Calculated properties

Formula  Symmetry  Case  Method  Remark  Result
Al(111) in contact with C49-structured HfSi2(101)  -  -  r2SCAN+rVV10  -  work of interfacial separation per unit area 2.17 J m-2; W_ad (capped at 2γ_metal) 2.06 J m-2; wetting angle θ 0 degrees; equilibrium interfacial distance d_0 1.84 Å
AlNbO4  Pbcn  hole transport  r2SCAN with spin–orbit coupling  -  largest ratio of power factor to scattering time at 300 K 11 ×10¹⁰ W/(m K² s); largest ratio of power factor to scattering time at 600 K 27 ×10¹⁰ W/(m K² s); largest ratio of power factor to scattering time at 900 K 37 ×10¹⁰ W/(m K² s)
Nb3Cl8  P-3m1  (0001) facet, Cl-terminated, with 3 Cl beneath  r2SCAN+rVV10  -  perpendicular relaxation of the outermost chlorine atoms away from the slab's central plane 0.02 Å
ordered SnZnS1.5Se0.5  P3m1  -  r²SCAN  -  harmonic average of the effective mass of holes over crystal directions 0.395 m0
Pt3B  Imm2  -  r²SCAN  -  theoretical band gap 0.00 eV
La2MgAg  P4/mmm  -  r²SCAN  -  reflectance at 450 nm 47 %; reflectance at 550 nm 52 %; reflectance at 633 nm 61 %; reflectance at 650 nm 62 %
La6GaSn2  P-62m  -  r²SCAN  metallic, and in good metals electrons carry most of the heat  K/G 2.30; longitudinal sound velocity v_L 3.37 km s⁻¹; transverse acoustic velocity 1.77 km s⁻¹; average sound velocity 1.98 km s⁻¹; T_D 182 K; amorphous limit of the lattice thermal conductivity 0.37 W/mK
Li2PtH2  Immm  neutral platinum-site vacancy (V_Pt), at the Pt-rich extreme  r²SCAN  -  formation energy before relaxation 2.37 eV; ΔM_tot 0.0 μ_B
K2Tb2US6  C2/m  -  r2SCAN+rVV10  -  cell volume per atom 28.1 Å^3/atom
Mg2LaZnP3  P63/mmc  -  HSE  -  lowest zone-centre optic mode frequency (negative when imaginary) 34.26 cm^-1
Cd5OS4  I-4m2  hydrogen at an interstitial site (H_i), Δμ at the growth limit of lowest defect ΔH_f  r2SCAN with HSE06 band edges  -  defect formation energy at the valence band maximum (q = +1) -1.33 eV; defect formation energy at the valence band maximum (q = 0) 0.39 eV
TiVCu  Cmmm  -  HSE  -  electronic density of states near the Fermi level (within about 0.2 eV) 0.629 states/eV per atom